Calculated properties

1. zinc blende GaSb, tin diffusing interstitially, q = +2: r2SCAN three-dimensional diffusion barrier 1.44 eV
2. wurtzite AlN, hafnium diffusing interstitially, q = +2: r2SCAN (remark: this method missed its lab check) energy barrier for diffusion within the (0 0 1) plane 2.44 eV
3. TiO2 [I41/amd], Cl migration by the interstitial mechanism, anatase, charge +1: r2SCAN migration energy barrier Em parallel to the (0 0 1) plane 1.09 eV, upper bound on the 3D migration barrier 1.13 eV
4. monoclinic HfO2, lithium diffusing interstitially, q = +1: HSE06 (remark: this method missed its lab check) energy barrier for diffusion within the (1 0 0) plane 1.21 eV
5. corundum Al2O3, oxygen vacancy (V_O) diffusion, q = +2: r2SCAN (remark: not checked against measurements) Em (shortest jump, 2.53 Å) 1.03 eV
6. MgO, H migration by the interstitial mechanism, rock-salt, charge -1: RPA+ on r2SCAN's orbitals (remark: this method missed its lab check) three-dimensional diffusion barrier 0.89 eV
7. rutile SnO2 [P42/mnm], silver diffusing interstitially, q = +1: HSE06 migration barrier along [0 0 1] 0.12 eV
8. garnet Y3Al5O12 [Ia-3d], silicon diffusing interstitially, q = +2: HSE06 (remark: 1 of the search's elastic bands or relaxations gave no result, which could hide a lower path; In r2SCAN a form with the displaced host atom further from the guest, or the host further rearranged, lies up to 0.4 eV below the lowest compact form) three-dimensional migration energy 1.33 eV